Computed values

molybdenum nitride (MoN) in P63/mmc, dilute-limit Cr incorporation
functional: DFT (r2SCAN)
remark: it replaces Mo
ΔH_soln (at solute saturation): 0.53 eV
volume change ΔV: -1.7 Å³ per solute atom
magnetic moment of the solute atom: 2.4 μB